Within r2SCAN meta-GGA, MgY₄H₆ (I4/mmm) (species: Mg, start: crystal) is found to have a mass that the first step gives off as Mg of 6.3 %.